Calculated properties

## monoclinic V2CoIrNi2Si6 in #7, 2 + 2 superlattice
r²SCAN results
hole mass (harmonic mean over directions): 1.666 m_e

## monoclinic Na2PbHfSe4 in #10
SCAN+rVV10 results
hole mass (harmonic mean over directions): 0.388 m_e

## orthorhombic La4PAs3 in #65
MGGAC results
remark: doubtful: the gap is so narrow that the bands may be inverted
hole mass (harmonic mean over directions): 0.305 m_e

## tetragonal Cs3AuI2 in #139
r2SCAN+D3(BJ) results
hole mass (harmonic mean over directions): 1.294 m_e

## YCuP2Se6 in P-31c
rev-vdW-DF2 results
hole mass (harmonic mean over directions): 1.307 m_e

## monoclinic HfTeS4 in #12
LDA results
hole mass (harmonic mean over directions): 0.200 m_e

## monoclinic P4Se4Br3Cl in #8
TASK results
hole mass (harmonic mean over directions): 1.302 m_e

## trigonal PbMg7S6Se2 in #156
r²SCAN results
remark: doubtful
hole mass (harmonic mean over directions): 7.067 m_e

## trigonal MgCd2Zn3O6 in #157
HSE06 results
hole mass (harmonic mean over directions): 0.775 m_e

## cubic Be4CoAl in #216
LMBJ results
remark: doubtful: the gap is so narrow that the bands may be inverted
hole mass (harmonic mean over directions): 0.318 m_e

## La2Zr2O7 in Fd-3m, +1.2% biaxial strain in the (111) plane
r2SCAN+SOC results
remark: doubtful
hole mass (harmonic mean over directions): 0.842 m_e

## tetragonal BaBiSe2F in #129
MS2 results
hole mass (harmonic mean over directions): 0.222 m_e
median energy of the optical transitions: 1.870 eV